First-principles data

crystal; symmetry; case; method; remark; result
hexagonal PtO2 (platinum(IV) oxide); P63mc; native O interstitial (O_{i}), in equilibrium with the host's decomposition products; r2SCAN+rVV10 with HSE06 band edges; further charges may be stable; defect formation energy ΔHD,q (q = 0, EF = EV) 2.29 eV
tetragonal YAgCr2O8; I-4; -; DFT-r2SCAN; without LO-TO splitting; ω_max(Γ) 907 1/cm